Calculated properties

Crystal  Space group  Theory  Result
rhombohedral TaGaCGe  R3m, rhombohedral  GGA-PBE  cell volume (hexagonal axes) 208.1 Å³; number of atoms in the cell 12
rhombohedral Zn2Au4YMg  R-3m, rhombohedral  GGA-PBEsol  cell volume (hexagonal axes) 428.4 Å³; number of atoms in the cell 24
CuAl6  R-3  DFT-LDA  cell volume (hexagonal axes, 21 atoms) 315.3 Å³
rhombohedral Ga2YLaO6  R32, rhombohedral  GGA-PBEsol  cell volume (hexagonal axes, 30 atoms) 340.2 Å³